{"formula": "Dy2Ni3B6", "sg": "Cmmm, no. 65", "case": "compare: mixture", "xc": "LDA against the same mixture", "energy above the competing phase assemblage in the local-density approximation [meV/atom]": -7}
{"formula": "Fm-3m Ag(111) on Fm-3m Pb(100)", "xc": "r²SCAN+rVV10", "interfacial work of separation [J/m2]": 1.51, "minimum distance across the interface d_min [Å]": 2.89, "work function of Ag minus that of Pb [eV]": 0.649}
{"formula": "ordered Sn0.5Ge0.5O2", "sg": "P-421m, no. 113", "xc": "hybrid DFT (HSE06)", "calculated band gap [eV]": 2.99}
{"formula": "MoPtNi2", "sg": "Pmm2, no. 25", "xc": "hybrid DFT (HSE06)", "remark": "doubtful: it includes the strain energy of another functional's geometry", "formation energy from the elements [eV/atom]": -0.05}
{"formula": "TiW2Al5", "sg": "P4/mmm, no. 123", "xc": "DFT (PBEsol)", "electronic density of states near the Fermi level (within about 0.4 eV) [states/eV per atom]": 0.627}
{"formula": "T-YNbO4", "case": "p-type conduction", "xc": "HSE06 + spin-orbit coupling", "Seebeck coefficient at 600 K and a carrier concentration of 1e+18 cm⁻³ [uV/K]": 807, "Seebeck coefficient at 600 K and a carrier concentration of 1e+19 cm⁻³ [uV/K]": 608, "Seebeck coefficient at 600 K and a carrier concentration of 1e+20 cm⁻³ [uV/K]": 410, "Seebeck coefficient at 600 K and a carrier concentration of 1e+21 cm⁻³ [uV/K]": 215}
{"formula": "SrIn8Bi6", "sg": "R-3, no. 148", "xc": "r²SCAN+rVV10", "atomic volume [Å³ per atom]": 32.6}
{"formula": "Y2ZnCo3", "sg": "R-3m, no. 166", "xc": "PET-OMat-S (machine-learned potential)", "remark": "without LO-TO splitting", "highest optical phonon frequency at Γ [cm-1]": 253}
{"formula": "Hf4MnRu3", "sg": "P4/mmm, no. 123", "xc": "DFT (r2SCAN)", "lightness in the CIE L*a*b* color space": 77, "CIE 1976 a* coordinate": 0.00, "color parameter b*": 0.00, "C* (CIELAB color)": 0.00}
{"formula": "La3AuGe3", "sg": "Imm2, no. 44", "xc": "DFT (r2SCAN)", "remark": "metallic, and in good metals electrons carry most of the heat", "Pugh's ductility index (B/G)": 1.91, "longitudinal speed of sound [km/s]": 4.02, "shear-wave speed cs [km/s]": 2.23, "vm [km/s]": 2.49, "Debye temperature TD [K]": 250, "minimum lattice thermal conductivity [W/(m K)]": 0.54}
{"formula": "ScPdAu", "sg": "I4mm, no. 107", "xc": "DFT (r2SCAN)", "G [GPa]": 43.2, "elastic modulus [GPa]": 117, "Poisson's ratio ν": 0.35, "density [g/cc]": 11, "hydrostatic bulk modulus [GPa]": 132, "universal anisotropy index (5G_V/GR + KV/KR − 6)": 1.5}
{"formula": "amorphous La61Si39 oxide", "xc": "DFT (r2SCAN)", "remark": "a learned potential made the glass", "total dielectric constant (electronic + ionic)": 16.102}
{"formula": "AgH3F6", "sg": "P-1, no. 2", "xc": "r²SCAN+rVV10", "hole effective mass mh* at 5° to the [1−10] axis [m0]": 2.4, "hole effective mass mh* at 3° to the [110] axis [m0]": 4.1}
{"formula": "Mg2NiGe2", "sg": "C2/m", "xc": "DFT (r2SCAN)", "zz component of the Ni electric-field-gradient tensor in its principal axis system [×10²¹ V/m²]": 2.33, "EFG asymmetry (Ni)": 0.42, "absolute value of eQV_zz/h at the nickel nucleus [MHz]": 9.14, "max. NQR freq. (Ni) [MHz]": 4.70}
{"formula": "Sr2Fe2OS2Cl2", "sg": "I4/mmm, no. 139", "case": "+2% uniaxial strain along [001]", "xc": "r²SCAN+SOC", "total magnetic moment per atom [Bohr magnetons per atom]": 0.89}
{"formula": "K2Ag4S3", "sg": "C2/m, no. 12", "case": "Ba_K center, site 4i at 0.17 0 0.34, in the growth that favours it most", "xc": "r²SCAN with HSE06 band edges", "defect formation energy E^f for a mid-gap Fermi level [eV]": 0.61}